- ScCoSb (P-62m): DFT (r2SCAN) bulk modulus B_0 105 GPa